Computed values

Ag2SiTe3 in Cm by r²SCAN => volume of the conventional unit cell 366.2 Å³, number of formula units Z 2, volume per atom 30.51 Å³
zirconium gallium germanide ZrGaGe2 in Cmcm by r²SCAN => volume of the conventional unit cell 292.0 Å³, number of atoms in the cell 16
Co4N in Pm-3m by r²SCAN => volume of the conventional unit cell 50.85 Å³, number of atoms in the cell 5
TiGeSe in P4/nmm by BEEF-vdW => volume of the conventional unit cell (6 atoms) 104.9 Å³
alpha-GaGeTe by r2SCAN+D4 => volume of the conventional unit cell (hexagonal axes, Z = 6) 501.1 Å³
Ti in P6/mmm by GFN1-xTB (tight binding) => volume of the conventional unit cell 54.64 Å³, number of atoms in the cell 3, volume per atom 18.21 Å³
lithium palladium chloride Li2PdCl6 in R-3 by vdW-DF-cx => volume of the conventional unit cell (hexagonal axes) 570.5 Å³, number of atoms in the cell 27
Zr4RuCu in Cmmm by PBEsol => volume of the conventional unit cell (Z = 2) 223.1 Å³
Ta3V2Ni in Cmmm by r²SCAN => volume of the conventional unit cell (Z = 2) 182.3 Å³
lithium gallium oxide LiGaO2 in P4_12_12 by MACE-MPA-0 (machine-learned potential) => volume of the conventional unit cell 187.5 Å³, number of formula units Z 4, volume per atom 11.72 Å³
vanadium sulfide VS in Pnma by CHGNet 0.3.0 (machine-learned potential) => volume of the conventional unit cell 108.0 Å³, number of atoms in the cell 8, volume per atom 13.50 Å³
B20 NiSi in P213 by AM05 => volume of the conventional unit cell 88.64 Å³, number of formula units Z 4
TlLuSb2O8 in Imm2 by r2SCAN+rVV10 => volume of the conventional unit cell 307.2 Å³, number of atoms in the cell 24
CdAlSbTe in R3m by HSE06 => volume of the conventional unit cell (hexagonal axes) 769.9 Å³, number of atoms in the cell 24, volume per atom 32.08 Å³
L12 ZrAl3 in Pm-3m by PBE => volume of the conventional unit cell (Z = 1) 69.11 Å³
MoAs2Te2 in P3m1 by r2SCAN+rVV10 => volume of the conventional unit cell 129.2 Å³, number of formula units Z 1, volume per atom 25.84 Å³
barium lanthanum copper telluride BaLaCuTe3 in Pnma by r²SCAN => volume of the conventional unit cell 773.8 Å³, number of atoms in the cell 24
YZnIn2 in P4/mmm by r²SCAN => volume of the conventional unit cell 89.44 Å³, number of atoms in the cell 4
CeB6 in Pm-3m by MACE-MPA-0 (machine-learned potential) => volume of the conventional unit cell 69.84 Å³, number of formula units Z 1
As4Se5 in P2_1/m by MACE-MPA-0+D3(BJ) (machine-learned potential) => volume of the conventional unit cell 503.9 Å³, number of atoms in the cell 18
zinc-blende SiGe in F-43m by PET-OMAD-S (machine-learned potential) => volume of the conventional unit cell 169.6 Å³, number of atoms in the cell 8
U3BC3 in P4/nmm by PBE => volume of the conventional unit cell 190.7 Å³, number of formula units Z 2
μ-Nb7Ni6 by r²SCAN => volume of the conventional unit cell (hexagonal axes) 564.9 Å³, number of formula units Z 3, volume per atom 14.48 Å³
praseodymium nickel germanide PrNiGe in Pnma by r²SCAN => volume of the conventional unit cell 232.8 Å³, number of atoms in the cell 12